BaCu2(PO4)2·H2O (P212121) by r2SCAN meta-GGA => energy above hull 0.0 meV/atom, cohesive energy 4.91 eV/atom, density 4.26 g/cm³
Mg-Ni-Au compound Mg6NiAu5 (Cmmm) by r2SCAN meta-GGA => unscreened plasma energy of free electrons 7.73 eV, least unscreened plasma energy over polarisations 7.59 eV, plasmonic quality −ε1/ε2 at 633 nm 1.2, sunlight absorbed by an opaque piece 19 %, daylight through a 10 nm film 21 %, width of hyperbolic range 0.00 eV
yttrium copper sulfide (YCuS2) (P3m1) by r2SCAN meta-GGA => energy above hull 5 meV/atom, cohesive energy 5.08 eV/atom, density 4.44 g/cm³
PbB4O7 (Pmn21), interstitial O by HSE06 hybrid DFT => transition level above valence band (+2/+1) 0.15 eV, transition level below conduction band (+2/+1) 5.48 eV, transition level above valence band (+1/0) 0.56 eV, transition level below conduction band (+1/0) 5.07 eV, transition level above valence band (0/-2) 3.08 eV, transition level below conduction band (0/-2) 2.55 eV
potassium strontium cadmium sulfide (K2SrCd2S4) (C2/m) by r2SCAN meta-GGA => volume 27.7 Å³/atom
Mg3PtAg (Cmcm) by r2SCAN meta-GGA => plasma frequency 6.58 eV, rms Fermi velocity 9.69 ×10⁵ m/s, resistivity times mean free path 11.5 ×10⁻¹⁶ Ω m², lowest plasma frequency 5.76 eV, highest plasma frequency 7.00 eV, resistivity times mean free path along best axis 10.2 ×10⁻¹⁶ Ω m²
KAgPuTe3 (Cmcm) by r²SCAN+rVV10 => magnetic moment 0.00 μB/atom
Y6Ge3TeS2 (C2/m) by r²SCAN+rVV10 => unscreened plasma energy of free electrons 2.13 eV, least unscreened plasma energy over polarisations 1.92 eV, lowest plasmon 15.79 eV, sunlight absorbed by an opaque piece 61 %, daylight through a 10 nm film 43 %, width of hyperbolic range 0.00 eV